Computed values

## orthorhombic Fe4Os (Fmmm, #69)
DFT-r2SCAN results
magnetisation μ0M in r2SCAN: 0.00 T